ZrSSe on WSi2N4; r²SCAN+rVV10; E_b: 16.71 meV/Å^2; separation between the two sheets: 3.378 Å; dipole-induced potential step at the interface: 0.14 eV
1L-indium oxybromide/1L-WSi2N4; r²SCAN+rVV10; E_b: 14.1 meV/Å^2; separation between the two sheets: 3.36 Å; dipole-induced potential step at the interface: 0.0540 eV